We ran DFT (r2SCAN) on KV₄O₁₀F (space group Cmc2₁, orthorhombic) and found that its net magnetization is 0.0 μB/atom.
We ran DFT (r2SCAN) on YIr₃P₂ (space group C2/m, monoclinic) and found that its product of resistivity and electron mean free path along the least favourable axis is 103 ×10⁻¹⁶ Ω m².
When ZrRuAl (space group P-62m, hexagonal) is calculated with DFT-PBEsol, the elastic constant C33 is 206.7 GPa, the elastic constant C44 is 74.87 GPa, the Poisson's ratio (Voigt–Reuss–Hill average) is 0.345, the speed of sound (longitudinal, polycrystalline) is 5.737 km s⁻¹, the transverse sound velocity v_t of the polycrystalline aggregate is 2.794 km s⁻¹ and the Debye temperature Θ_D from the average sound velocity is 365.9 K.
When Y₃BO (space group C2/m, monoclinic) is calculated with DFT-PBEsol, the shear modulus is 44 GPa and the Young's modulus is 111 GPa.
We ran hybrid DFT (HSE06) on copper at the beryllium position (Cu(Be)) in B3 beryllium selenide (remark: further charges may be stable) and found that its E(0/−1) - E_VBM is 1.11 eV and its E_CBM - E(0/−1) is 2.39 eV.
We ran r2SCAN+rVV10 on NbNi₂ (space group I4/mmm, tetragonal) and found that its E_f is -0.2 eV per atom.
We ran DFT (r2SCAN) on Hf4N3 (space group R3m) and found that its mean Bader effective charge Q_B of Hf is 1.50 e and its mean Bader effective charge Q_B of N is -1.95 e.
When Ti₃N (space group R-3c, rhombohedral) is calculated with DFT (r2SCAN), the ρ(300 K) is 81 μΩ cm.
We ran DFT-PBEsol on Pd₂AgSb (space group P4/mmm, tetragonal) and found that its density of states within about 0.2 eV of the Fermi energy is 0.439 states/eV per atom and its Fermi-surface average of v_F is 6.638 10⁵ m/s.
We ran DFT-PBEsol on Ba2GeO2Te2 (space group P21/m) and found that its G_VRH is 20.91 GPa, its Young's modulus (Voigt–Reuss–Hill average) is 53.18 GPa, its Poisson's ratio (Voigt–Reuss–Hill average) is 0.272, its speed of sound (longitudinal, polycrystalline) is 3.350 km s⁻¹ and its transverse sound velocity v_t of the polycrystalline aggregate is 1.875 km s⁻¹.
When Bi₄As₂Se₃ (space group P-3m1, trigonal) (-3% [1-100] uniaxial strain) is calculated with SevenNet-l3i5+D3(BJ) (machine-learned potential) (remark: without LO-TO splitting), the highest-frequency Γ mode without LO–TO splitting is 187 1/cm.
We ran DFT (r2SCAN) on a (120) slab of Zr₂O (space group Pnnm, orthorhombic) and found that its workfunction is 3.6 eV.
We ran DFT (r2SCAN) on Ba₃Pt₂Zn₄ (space group C2/m, monoclinic) and found that its 450 nm reflectance is 43 %, its 550 nm reflectance is 52 %, its 633 nm reflectance is 56 % and its 650 nm reflectance is 57 %.
We ran DFT (r2SCAN) on lead at the indium position (Pb(In)) in Au₂Zn₂In (space group I4/mmm, tetragonal) (sublattice concentration 1/5) and found that its density of states within about 0.4 eV of the Fermi energy is 0.299 states/eV per atom.
When ullmannite-type IrSbSe (space group P2₁3, cubic) is calculated with HSE06 + SOC, the intrinsic S at T = 900 K (DOS scattering model) is 852 μV/K.
When amorphous Ge31Si7S62 is calculated with r2SCAN+D3 (remark: a learned potential made the glass), the energy of formation is -0.341 eV per atom.